| formula | symmetry | system | functional | average volume per atom [A^3/atom] |
|---|---|---|---|---|
| monoclinic InGa3SbAs3 | #6 | - | PET-OMat-S (machine-learned potential) | 27 |
| orthorhombic VPdPt | #44 | - | DFT (r2SCAN) | 14 |
| trigonal Pt2Ni3Pb4 | #156 | at 9 GPa | PET-OMat-S (machine-learned potential) | 18 |
| rhombohedral Nb3Sb2 | #166 | at 2 GPa | DFT (r2SCAN) | 21 |
| tetragonal Pb2SnZr3O9 | #123 | - | DFT-PBEsol | 14 |
| Cs2NiRhS4 | P2/c | -1% uniaxial strain along [010] | hybrid DFT (HSE06) | 22 |
| orthorhombic Ta3W13 | #38 | - | DFT (r2SCAN) | 16 |
| monoclinic Li2Ba2NpS5 | #12 | - | DFT (r2SCAN) | 25 |
| hexagonal SrIn5 | #191 | - | PET-MAD-S 1.6 (machine-learned potential) | 27 |
| tetragonal Ac2PbSe | #123 | - | r2SCAN+rVV10 | 36 |
| cubic ZrRuNiGa | #216 | - | DFT (LDA) | 14 |
| In0.75Ga6.25Te10 | #155 | configurationally random alloy | r2SCAN+rVV10 | 32 |
| cubic RaSrBiSbO6 | #216 | - | r2SCAN50 | 15 |
| rhombohedral SrIrZn2 | #160 | - | PET-OMat-S (machine-learned potential) | 23 |
| chalcopyrite-type zinc silicon phosphide | - | ε_biax = +2% in the (100) plane | PET-OMAD-S (machine-learned potential) | 19 |
| PdAu4 | C2/m | - | DFT (r2SCAN) | 17 |